Crystal & Space group & Theory & Result \\
\hline
MgCdTe$_{2}$ & Cm, #8 & DFT-HSE06 & ion-clamped dielectric constant 5.89; index of refraction (n) 2.43; birefringence 0.012; sub-bandgap reflectance 0.173; electronic polarizability α$_{e}$ 20.1 Å³ per formula unit \\
Zn$_{2}$SSe & P3m1, #156 & DFT-r2SCAN & ρ 4.750 g/cm^3; mean NN distance 2.364 Å; lattice parameter along the a axis 3.902 Å; c-axis length 6.409 Å; average of the 4 shortest interatomic distances from the Zn site 2.395 Å \\